First-principles data

According to r²SCAN+U, MgCoSnO4 (space group #74) has a shear modulus of 65.5 GPa, a Young's modulus of 172 GPa, a Poisson ratio of 0.31, a density of 5.40 g/cm³, a hydrostatic bulk modulus of 152 GPa and a universal anisotropy index of 0.60.

According to r2SCAN meta-GGA, Nb3ZnN (space group #63) has a quadrupole coupling size (N) of 0.637 MHz and a highest NQR line (N) of 0.556 MHz.

At the r2SCAN meta-GGA level, Sr6In2N (space group #225) shows a nearest neighbours (Sr–N) of 2.55 Å and a nearest neighbours (Sr–In) of 3.80 Å.

At the r2SCAN meta-GGA level, the (116) surface of CaPtAs (space group I41md) (ending in Pt over Ca) shows a work function of 4.05 eV.

At the r2SCAN meta-GGA level, Cu2CdMnS4 (space group #121) shows an absorption of a small sphere in water (400 to 700 nm) of 7.1 μm²/μm³ and an absorption of a small sphere in water (700 to 1350 nm) of 26 μm²/μm³.

According to DFT (PBEsol), VSnO2(11-20) surface (space group #166) (6.1 Å thick) has a surface energy of 0.63 J/m2.

At the r²SCAN+DMFT at 600 K with a fixed double counting, paramagnetic level, Ti2V2C7S8 (space group P3) (double counting: fixed, bands: r2scan, kelvin: 600) shows a paramagnet's gap by DMFT of 0.0 eV, a mass enhancement by DMFT of 1.49, an electronic heat capacity coefficient γ by DMFT, per formula unit of 27.7 mJ/(mol K²), a paramagnet's largest lasting local moment along one axis by DMFT of 0.52 μB and a largest instantaneous local moment along one axis by DMFT of 1.80 μB.

At the r2SCAN meta-GGA level, Nb5Ga2Ge (space group #140) shows a formation energy of -0.44 eV/atom.